DFT results

compound; symmetry; case; theory; result
L12 Rh₃V; -; (001)-plane biaxial strain: -0.8%; PBEsol; "mean Fermi velocity 4.922 10⁵ m/s; energy relative to the unstrained cell 2.664 meV/atom; mean in-plane stress, positive in tension -4.012 GPa"
orthorhombic Cu₄CdCaO₆; Pmm2; (100)-plane biaxial strain: -3%; r2SCAN; "density of states within about 0.4 eV of the Fermi level 0.285 states/eV per atom; energy relative to the unstrained cell 7.769 meV/atom; mean in-plane stress, positive in tension -3.571 GPa"